Calculated properties

formula & space group & system & method & remark & result & measured \\
\hline
TiW3Si2 & Fdd2, No. 43 & - & r2SCAN meta-GGA & - & volume per atom 14.6 Å³ per atom & - \\
amorphous La2O3 & - & interstitial Ti, mean over sites & HSE06 hybrid DFT & this method missed its lab check; a learned potential made the glass; only 1 of 5 sites gave a value & ε_vert(+4→+3) − E_VBM 4.52 eV; EC − Et, vertical transition +4 → +3 0.30 eV; ε_vert(0→+1) − E_VBM 3.58 eV; EC − Et, vertical transition 0 → +1 1.35 eV & - \\
MgMnSi & P4/nmm, No. 129 & - & DFT-LDA & - & DOS near EF (about ±0.2 eV) 0.496 states/eV per atom; spin polarization ratio near the Fermi energy -18.76 %; largest local magnetic moment (spin contribution) 2.081 μ_B & - \\
La3Al2I4 & P2_1/m, No. 11 & - & r2SCAN meta-GGA & - & largest local moment 0.41 μ_B; μ_0M_s 0.05 T; magnitude of the spin polarisation of the Fermi-level density of states 12 % & - \\
Sc6NpO12 & R-3 & - & HSE06 hybrid DFT & - & calculated band-gap energy 4.02 eV & - \\
YRu2RhB2 & Cmmm, No. 65 & - & r2SCAN meta-GGA & - & Re(ε) at 633 nm 0.33; imaginary part of the dielectric function at 633 nm 13 & - \\
Ru7CuAl6 & P4/mmm, No. 123 & Cd incorporated on the Al sublattice (site 1 of 3), x_Cd = 8.33% & HSE06 hybrid DFT & - & DOS near EF (about ±0.4 eV) 0.700 states/eV per atom & - \\
TaSe & R-3m, No. 166 & - & r2SCAN meta-GGA & - & ΔHf -0.69 eV atom⁻¹ & - \\
TaPt2S3Se3 & P3m1, No. 156 & uniaxial strain ∥ [1-100]: -0.8% & rVV10 & - & lowest zone-centre optic mode frequency (negative when imaginary) 22.20 cm^-1 & - \\
K2AuTaSe4 & Fddd, No. 70 & - & r2SCAN+rVV10 & - & average Bader volume of K 22.5 Å3; average Bader volume of Au 26.6 Å3; average Bader volume of Ta 15.3 Å3; average Bader volume of Se 37.0 Å3 & - \\
CsFeF3 & C2/c, No. 15 & - & r2SCAN+U & - & u_rms(Cs) along a at 298 K 0.110 Å; rms displacement of Cs along the b axis at 298 K 0.109 Å; root-mean-square displacement of cesium along the c axis at 298 K 0.114 Å; u_rms(Fe) along a at 298 K 0.090 Å; rms displacement of Fe along the b axis at 298 K 0.090 Å; root-mean-square displacement of iron along the c axis at 298 K 0.087 Å & - \\
CsBePuS3 & P2_1/m, No. 11 & - & r2SCAN+rVV10 & - & magnitude of the spin contribution to the plutonium magnetic moment in the presence of SOC 4.53 μ_B; total ms (with SOC) 4.85 μB per formula unit & - \\
lithium niobite (LiNbO2) & - & uniaxial strain ∥ [1-100]: +1.5% & HSE06 hybrid DFT & - & unit cell dimension a 2.919 Å; unit cell dimension c 10.40 Å; density ρ 5.761 g/cm^3; mean nearest-neighbor separation 2.109 Å; shortest Nb–neighbor distance in the first coordination shell 2.120 Å; longest Nb–neighbour distance in the first coordination sphere 2.138 Å & unstrained LiNbO2 (hexagonal, P63/mmc): a = 2.906, c = 10.447 Å (X-ray powder diffraction) \\
AlTa4W5 & P4/mmm, No. 123 & - & PET-OMAD-S (machine-learned potential) & - & volume per atom 16.3 Å³ per atom & - \\
NbIrZn2 & F-43m, No. 216 & - & r2SCAN meta-GGA & - & Pugh ratio (K/G) 5.72; compressional wave velocity 4.56 km/s; shear wave velocity 1.72 km/s; mean acoustic wave velocity 1.95 km/s; Debye characteristic temperature 236 K; κ_min 0.74 W m⁻¹ K⁻¹ & - \\
Ba3NF3 & P2_1/m, No. 11 & - & r2SCAN meta-GGA & - & Pugh ratio (K/G) 2.28; compressional wave velocity 3.85 km/s; shear wave velocity 2.03 km/s; mean acoustic wave velocity 2.27 km/s; Debye characteristic temperature 238 K; κ_min 0.55 W m⁻¹ K⁻¹ & - \\
C7H10O5 & P1, No. 1 & at a pressure of 1 GPa & r2SCAN+D3(BJ) & - & lowest zone-centre optic mode frequency (negative when imaginary) 75.30 cm^-1 & - \\
GaSe(0001) [P6_3/mmc]/monoclinic Te2O5(001) heterointerface & - & - & r2SCAN+rVV10 with HSE06 band edges & - & valence band lineup (GaSe measured from Te2O5) 2.95 eV; conduction band lineup (GaSe measured from Te2O5) 1.41 eV & - \\
Li2NpZrO6 & R3 & - & r2SCAN meta-GGA & - & energy above the convex hull 53 meV per atom; E_coh 6.04 eV atom⁻¹; density ρ 6.23 g/cm^3; SOC-corrected formation energy -3.045 eV atom⁻¹ & - \\
Tl2VI4Cl2 & C2/m & - & HSE06 hybrid DFT & - & largest sphere-integrated V moment magnitude 1.00 μ_B & - \\
ScAlSe3 & Pnma, No. 62 & - & DD-RSH-CAM with spin-orbit coupling & - & calculated difference between the lowest direct and fundamental band gaps (E_dir − Eg) in DD-RSH-CAM 0.02 eV & - \\
H8TiAs2F6 & P-3m1 & - & SG4 & doubtful: it includes the strain energy of another functional's geometry & ΔHf -1.22 eV atom⁻¹ & - \\
Ag2Al2TeS3 & C2, No. 5 & - & r2SCAN meta-GGA & - & silver electric field gradient (Vzz) 4.67 ×10²¹ V/m²; silver electric field gradient (EFG) asymmetry parameter 0.38; aluminum electric field gradient (Vzz) 0.57 ×10²¹ V/m²; aluminum electric field gradient (EFG) asymmetry parameter 0.09; unsigned quadrupole coupling constant (QCC) of Al 2.01 MHz; highest nuclear quadrupole resonance frequency of aluminum 0.601 MHz & - \\
La2NiIr4Sn3 & P-4m2, No. 115 & - & r2SCAN meta-GGA & - & DOS at EF 0.52 per eV per atom & - \\
BaAl4GeSi2 & P4/mmm & - & optB88-vdW & - & ΔHf -0.13 eV atom⁻¹ & - \\
MoW3S6 & Pm & - & GFN1-xTB (tight binding) & - & volume per atom 17.2 Å³ per atom & - \\
BaB2Se4 & I4/m, No. 87 & - & r2SCAN meta-GGA & - & energy above the convex hull 56 meV per atom; E_coh 4.32 eV atom⁻¹; density ρ 4.68 g/cm^3 & - \\
Nb2RuPtSn2 & I-42d, No. 122 & - & r2SCAN meta-GGA & - & VB1–VB2 splitting 0.00 eV & - \\
Y2Cu4GaGe3 & P-4m2 & - & r2SCAN meta-GGA & - & C11 178 GPa; C12 48.0 GPa; C13 94.5 GPa; C33 155 GPa; C44 60.4 GPa; C66 54.5 GPa & - \\
Ti2AlN & R3m, No. 160 & - & DFT (PBEsol) & - & DOS near EF (about ±0.4 eV) 0.446 states/eV per atom & - \\
C15 LaRh2 & - & - & OFR2 & - & DOS near EF (about ±0.4 eV) 0.742 states/eV per atom & - \\
Mg3Zn4CdS2Se2Te4 & P1, No. 1 & - & MACE-MPA-0+D3(BJ) (machine-learned potential) & - & transverse wave speed cT in a polycrystalline solid 1.979 km/s; Debye temperature derived from elastic moduli 221.5 K & - \\